With r2SCAN+rVV10, we obtain for AcNa3S3 in #148 a per-atom electron population of the occupied Ac(6d) states of 1.8, a per-atom electron population of the occupied Ac(5f) states of 0.5, a barycentre of the filled part of the Ac 5f band referenced to the valence band edge Ev of -1.53 eV, a per-atom electron population of the occupied S(3p) states of 5.0 and a barycentre of the filled part of the S 3p band referenced to the valence band edge Ev of -0.81 eV.
With r2SCAN+U, we obtain for CoFe3Mn2O24P6 in #1 a per-atom electron population of the occupied Co(3d) states of 6.7, a barycentre of the filled part of the Co 3d band referenced to the valence band edge Ev of -4.79 eV, a per-atom electron population of the occupied Mn(3d) states of 4.9, a barycentre of the filled part of the Mn 3d band referenced to the valence band edge Ev of -3.78 eV, a per-atom electron population of the occupied Fe(3d) states of 5.6 and a barycentre of the filled part of the Fe 3d band referenced to the valence band edge Ev of -5.71 eV.